{"formula": "In2B3As2Sb3", "sg": "Imm2, #44", "xc": "r2SCAN", "volume of the conventional unit cell (Z = 2) [Å³]": 440.4}
{"formula": "MoC (molybdenum monocarbide)", "sg": "P63/mmc, #194", "xc": "PBE", "unit cell volume [Å³]": 41.94, "number of atoms in the cell": 4}
{"formula": "RhSr2H5", "sg": "I4mm, #107", "xc": "r2SCAN+rVV10", "unit cell volume [Å³]": 216.6, "number of atoms in the cell": 16}
{"formula": "BeZnS2", "sg": "Cm", "xc": "PET-MAD-S 1.6+D3(BJ) (machine-learned potential)", "volume of the unit cell (Z = 4) [Å³]": 265.4, "volume per atom [Å³]": 16.59}
{"formula": "AlCuPt2", "sg": "I4/mmm, #139", "xc": "HSE06", "unit cell volume [Å³]": 110.2, "number of atoms in the cell": 8, "volume per atom [Å³]": 13.77}
{"formula": "Hf3ZrTi4Si8", "sg": "Pm", "xc": "PBEsol", "cell volume V (16 atoms) [Å³]": 251.4, "volume per atom [Å³]": 15.71}
{"formula": "Pb2Mg", "sg": "P-6m2, #187", "xc": "PET-OMAD-S (machine-learned potential)", "unit cell volume [Å³]": 163.6, "number of atoms in the cell": 6}
{"formula": "SnSi2", "sg": "I4/mmm, #139", "xc": "r2SCAN", "cell volume (6 atoms) [Å³]": 116.2}
{"formula": "CeRhGe", "sg": "Pnma", "xc": "r2SCAN", "cell volume [Å³]": 234.0, "number of formula units Z": 4}
{"formula": "Cu8Ru", "sg": "I4/mmm, #139", "xc": "r2SCAN", "conventional cell volume (18 atoms) [Å³]": 211.7}
{"formula": "GaCuBr4", "sg": "I-4, #82", "xc": "r2SCAN", "volume of the conventional unit cell [Å³]": 357.5, "number of formula units Z": 2}
{"formula": "CuAu-ordered Ga2AsSb", "sg": "P-4m2, #115", "xc": "PET-OMat-S (machine-learned potential)", "volume of the conventional unit cell [Å³]": 107.4, "number of formula units Z": 1}